monoclinic Al2SiO5 (Cc) by r2SCAN → total spin moment 0.00 μB per formula unit
trigonal In7NbS2 (P-3m1) by r2SCAN → magnetic moment 0.00 μB per formula unit
Ag4Cu5O10 (P-1) by r2SCAN → net magnetic moment 0.00 μB/formula unit
inverse trirutile Cr2WO6 (P42/mnm) by r2SCAN+U → total spin moment 0.00 μB/formula unit
triclinic Mo2YLa5O12 (P1) by WC (remark: not the ground state) → net moment per formula unit 6.0 μB
orthorhombic Mn2ZnSiS5 (C222) by r2SCAN+rVV10 → magnetic moment per formula unit 0.00 μB
monoclinic Np2CeNa3Se6 (C2/m) by r2SCAN+rVV10 → net moment per formula unit 9.0 μB
Sr4CuZnW2O12 (P4/m) by r2SCAN → magnetic moment per formula unit 0.00 μB
triclinic PdCd7Ag16Ge8S32 (P1) by r2SCANh → net magnetic moment per f.u. 0.00 μB
monoclinic CsSeO3 (P21/m) by r2SCAN → net moment per formula unit 0.00 μB
monoclinic Ge6Sb3As (Pm) by HSE06+D3 → total magnetic moment 0.00 μB/formula unit
orthorhombic Ni3CoFe2 (Cmmm) by r2SCAN+rVV10 → magnetic moment per formula unit 9.82 μB
trigonal Rh12Y2Si7 (P-3) by r2SCAN → total magnetization 0.00 μB per formula unit
Heusler AlNi2Mn by r2SCAN+SOC → total magnetic moment 4.70 μB per formula unit
tetragonal CoNiSr2O6 (I4/mmm) by r2SCAN+U → total spin moment 3.14 μB per formula unit
tetragonal MnTiSb (P4/nmm) by r2SCAN → magnetic moment 0.00 μB/formula unit
PtCuNi2 (P4/mmm) by HSE06 → net moment 2.01 μB/formula unit
rhombohedral Sn2Bi2TeCl5 (R-3m) by r2SCAN+rVV10 → magnetic moment per formula unit 0.00 μB
CaTi2O5 (Pmmn) by r2SCAN → magnetic moment 0.00 μB/formula unit
Hf3ZnC2 (P63/mmc) by r2SCAN+rVV10 → net magnetic moment per f.u. 0.00 μB
hexagonal Ga2Yb (P6/mmm) by r2SCAN → total magnetic moment 0.00 μB per formula unit
Ba3CeTe7 (Imm2) by r2SCAN+rVV10 → magnetic moment 0.00 μB/formula unit
tetragonal InAg2BS4 (I-4) by HSE06 → magnetic moment 0.00 μB per formula unit
trigonal Ga3PbTe3I2 (P3m1) by r2SCAN+rVV10 → net magnetic moment per f.u. 0.00 μB
tetragonal AcOCl (actinium oxychloride) (P4/nmm) by HSE06 → total magnetic moment 0.00 μB/formula unit
monoclinic LiNiO2 (lithium nickel oxide) (P21/c) by r2SCAN+U → total spin moment 1.0 μB per formula unit
orthorhombic Ni4Ti2P3 (Amm2) by r2SCAN+rVV10 → magnetic moment per formula unit 0.00 μB
orthorhombic PbZn5La2 (Cmcm) by r2SCAN → magnetic moment 0.00 μB per formula unit
trigonal Al2MgGe2 (P-3m1) by r2SCAN → net magnetic moment 0.00 μB per formula unit
monoclinic WO2Cl2 (tungsten dichloride dioxide) (Cc) by r2SCAN+rVV10 → total magnetic moment 0.00 μB per formula unit
tetragonal CdRbClF2 (P4mm) by HSE06 → net magnetic moment 0.00 μB/formula unit
tetragonal GdTeF (P4/nmm) by HSE06 (remark: another spin order may be lower) → magnetic moment per formula unit 7.00 μB